Computed values

Sr3Ga3SbSi2O14 [P321], manganese at the gallium position (Mn_Ga) by r2SCAN with HSE06 band edges (remark: further charges may be stable) -> (−/3−) level relative to the valence band maximum 5.38 eV, (−/3−) level's depth below the conduction band minimum 0.13 eV
Ba2TeSe2 [I4/mmm], iodine at the selenium position (I_Se) by r2SCAN+rVV10 with HSE06 band edges -> (+/0) level relative to the valence band maximum 1.07 eV, donor ionization energy (+/0) 0.90 eV
alpha-aluminum oxide [R-3c], carbon-zinc pair (C_Al–Zn_Al) by PBE0 (remark: C_Al–Zn_Al(-3) has rearranged away from the named sites; the host may rearrange around C_Al–Zn_Al(-3)) -> (2−/3−) level relative to the valence band maximum 6.45 eV
ordered Ga0.5Al0.5N [Pmc21], aluminum self-interstitial (Al_i) by r2SCAN with HSE06 band edges (remark: further charges may be stable) -> (+/0) level relative to the valence band maximum 4.20 eV, donor ionization energy (+/0) 0.17 eV
Li4InAsO6 [C2], Si on As's site by HSE06 (remark: further charges may be stable) -> acceptor ionization energy (0/−) 1.05 eV, (0/−) level's depth below the conduction band minimum 3.84 eV
layered perovskite BaLa2In2O7, zirconium at the lanthanum position (Zr_La) by r2SCAN with HSE06 band edges -> (+/−) level relative to the valence band maximum 3.66 eV, (+/−) level's depth below the conduction band minimum 0.42 eV
Bi(HSeO3)(SeO3) [Cc], lead at the bismuth position (Pb_Bi) by r2SCAN+rVV10 with HSE06 band edges -> acceptor ionization energy (0/−) 1.25 eV, (0/−) level's depth below the conduction band minimum 3.63 eV
SrY2Si3O10 [P-1], O vacancy, site 2i at 0.03 0.71 0.04 by r2SCAN with HSE06 band edges -> (2+/0) level relative to the valence band maximum 3.26 eV, (2+/0) level's depth below the conduction band minimum 3.56 eV, acceptor ionization energy (0/−) 6.49 eV, (0/−) level's depth below the conduction band minimum 0.32 eV
Al2BiSb [I-42d], antisite antimony on the aluminum sublattice (Sb_Al) by HSE06 -> (2+/+) level relative to the valence band maximum 0.46 eV, (2+/+) level's depth below the conduction band minimum 0.80 eV, (+/0) level relative to the valence band maximum 0.78 eV, donor ionization energy (+/0) 0.48 eV
CaZrGeO5 [P-1], oxygen vacancy (V_O), Wyckoff 2i, at 0.07 0.66 0.87 in direct coordinates by HSE06 (remark: further charges may be stable) -> (2+/0) level relative to the valence band maximum 2.83 eV, (2+/0) level's depth below the conduction band minimum 2.83 eV
Ag2MgSnSe4 [I-4], selenium vacancy (V_Se) by r2SCAN+rVV10 with HSE06 band edges (remark: further charges may be stable) -> (2+/+) level relative to the valence band maximum 0.24 eV, (2+/+) level's depth below the conduction band minimum 1.06 eV, (+/0) level relative to the valence band maximum 0.26 eV, donor ionization energy (+/0) 1.05 eV
ordered Hf0.5Zr0.5O2 [Pc], lanthanum-tungsten pair (La_Zr–W_Hf), chemically ordered alloy by PBE0 (remark: some electrons of La_Zr–W_Hf(-5) may be the host's own; La_Zr–W_Hf(-5) may not be converged; La_Zr–W_Hf(-7) may not be converged; some electrons of La_Zr–W_Hf(-7) may be the host's own; the host may rearrange around La_Zr–W_Hf(-7)) -> (5−/7−) level relative to the valence band maximum 5.98 eV
L-antimony(III) oxyfluoride, oxygen vacancy (V_O) by r2SCAN+rVV10 with HSE06 band edges (remark: further charges may be stable) -> (2+/0) level relative to the valence band maximum 2.31 eV, (2+/0) level's depth below the conduction band minimum 1.88 eV
Na5Nd4Si4O16F [I-4], neodymium vacancy (V_Nd) by r2SCAN with HSE06 band edges (remark: further charges may be stable; 4f levels left out) -> acceptor ionization energy (0/−) 1.15 eV, (0/−) level's depth below the conduction band minimum 5.18 eV, (2−/3−) level relative to the valence band maximum 2.61 eV, (2−/3−) level's depth below the conduction band minimum 3.71 eV
SbSe2 [C2/m], F on Se's site, site 4i at 0.35 0 0.4 by DD-RSH-CAM (remark: further charges may be stable) -> (+/−) level relative to the valence band maximum 1.20 eV, (+/−) level's depth below the conduction band minimum 0.02 eV
zirconium dioxide [Pca21], carbon at the zirconium position (C_Zr) by r2SCAN with HSE06 band edges (remark: further charges may be stable) -> (0/2−) level relative to the valence band maximum 4.07 eV, (0/2−) level's depth below the conduction band minimum 1.43 eV